According to r²SCAN, Hf2V3Co in R-3m, No. 166 has a phonon-limited resistivity at 300 K of 34.1 μΩ cm.

At the GGA-PBEsol level, Nb3IrPt2 in P4/mmm, No. 123 shows a phonon-limited resistivity at 300 K of 13.9 μΩ cm.

At the GGA-PBEsol level, ScLaNi4 in F-43m, No. 216 shows a phonon-limited resistivity at 300 K of 37.4 μΩ cm.

At the GGA-PBEsol level, Nb3Mo in Fm-3m, No. 225 shows a phonon-limited resistivity at 300 K of 9.4 μΩ cm.